Calculated properties

Crystal  Space group  System  Method  Remark  Result
Ti₂CoNiIr₂Al₂  P-4m2  -  DFT-r2SCAN  -  mean Bader charge on titanium atoms 1.51 e; mean Bader charge on cobalt atoms -0.60 e; mean Bader charge on nickel atoms -0.70 e; mean Bader charge on iridium atoms -2.83 e; mean Bader charge on aluminum atoms 1.97 e
Ga₂SiTe  P-4m2  against: water  G₀W₀@r²SCAN  -  calculated E_g (G0W0) 0.93 eV
LaCu4In  F-43m  +1% biaxial strain in the (001) plane  r²SCAN+D3(BJ)  -  elastic strain energy 1.387 meV per atom; average of the two in-plane principal stresses (tension taken as positive) 1.349 GPa
ordered Ba₀.₇₅Ca₀.₂₅Se  Cmmm  -  r²SCAN+rVV10  -  elastic constant C44 17.8 GPa; elastic constant C55 41.4 GPa; elastic constant C66 18.0 GPa
CrRh5  P4/mmm  -  LAK  -  electronic DOS in a window of about ±0.4 eV centered on the Fermi energy 1.138 states/eV per atom
SrCaSe₂S₂  Pnc2  -  revPBE0  doubtful: it includes the strain energy of another functional's geometry  mixing enthalpy with respect to P4/nbm SrCaSe₄ and P4/nbm SrCaS₄ 17.61 meV per atom
Pb₂SnSiP₄  I-4  -  DFT-HSE06  -  ΔH_f 0.06 eV per atom
Ca2Cu3AuGe4  P-4m2  -  DFT-r2SCAN  -  volume per atom 18.0 Å3/atom
AuScSnSe₃  Pnma  -  r²SCAN+rVV10  -  mean Au Bader volume 25.7 Å^3; mean Sc Bader volume 11.0 Å^3; mean Sn Bader volume 21.6 Å^3; mean Se Bader volume 29.5 Å^3
GaSiSe  R-3m  -  r²SCAN+rVV10  -  calculated band gap E_g 1.15 eV
A15 Mo₃Ge  -  -  DFT-r2SCAN  -  unscreened plasma energy ħω_pl 5.8 eV; square root of the mean-square Fermi velocity 0.64 ×10⁶ m/s; ħω_ln 23 meV; α²F(ω)/ω-weighted RMS phonon energy 24 meV; EPC constant λ × second moment of the phonon energy ⟨ω²⟩ 270 meV²; median phonon energy weighted by α²F(ω)/ω 23 meV
MgCd4Te5  R3m  Al on Mg's site, in the growth that favours it most  r²SCAN+rVV10 with HSE06 band edges  -  formation energy E_f of the defect with charge +1 for a Fermi level at the top of the valence band -0.88 eV; formation energy E_f of the defect with charge 0 for a Fermi level at the top of the valence band 0.89 eV; formation energy E_f of the defect with charge -1 for a Fermi level at the top of the valence band 3.40 eV
Na2MgNpSe4  P2/m  -  DFT-HSE06  -  calculated direct band gap 2.08 eV
CoNi₂Cu₂Al₅  P4mm  Zn dopant on a Cu site (Zn_Cu) (next to 8 Al, 5 Cu and 1 Ni), 1 in 8  DFT-PBEsol  -  electronic DOS in a window of about ±0.4 eV centered on the Fermi energy 0.368 states/eV per atom; spin polarization near the Fermi level 0.80 %; largest local spin magnetic moment μ_spin 0.439 Bohr magnetons
AgAu₈Zn₂  C2/m  -  DFT-r2SCAN  -  elastic constant C11 161 GPa; elastic constant C12 135 GPa; elastic constant C13 111 GPa; elastic constant C22 168 GPa; elastic constant C23 130 GPa; elastic constant C33 170 GPa
CoPd₁₂Cu₆  R-3  -  DFT-r2SCAN  -  total magnetic moment per atom 0.00 μB/atom